[r2SCAN] BeGeP2 (I-42d, no. 122): unit cell volume = 279.6 Å³, number of formula units Z = 4
[mBEEF] Sr2OPo (P4/nmm, no. 129): unit-cell volume (Z = 2) = 230.5 Å³
[PBEsol] Y3Co2Ni (P4/mmm, no. 123): cell volume V = 108.7 Å³, number of formula units Z = 1
[r2SCAN] WMo3BC3 (P-6m2): cell volume V (Z = 1) = 84.80 Å³
[r2SCAN] Ba2Mg4AlGe3 (P-4m2, no. 115): unit cell volume (Z = 1) = 251.3 Å³, volume per atom = 25.13 Å³
[PET-OMat-S (machine-learned potential)] LaAuAlSi2 (I4mm, no. 107): unit cell volume = 200.8 Å³, number of formula units Z = 2, volume per atom = 20.08 Å³
[r2SCAN] Ca2(Se2O5)(SeO3) (P-1, no. 2): unit cell volume (26 atoms) = 391.6 Å³, volume per atom = 15.06 Å³
[r2SCAN] TlHBr2 (I4/mcm, no. 140): cell volume V = 449.5 Å³, number of formula units Z = 4, volume per atom = 28.09 Å³